First-principles data

* GeTa(PO$_{4}$)$_{3}$ in R3c: DFT (r2SCAN) ΔH$_{f}$ -2.45 eV per atom
* zinc-blende GaP in F-43m: rev-vdW-DF2 ΔH$_{f}$ -0.41 eV per atom; vs lab value: formation enthalpy = -0.529 eV/atom (sphalerite, 298 K, dissociation pressure)
* Zn2AlO2(AsO4) in P21/m: r2SCAN+rVV10 ΔH$_{f}$ -2.00 eV per atom
* Ce3Rh2Si2 in Pbcm: DFT (r2SCAN) ΔH$_{f}$ -0.91 eV per atom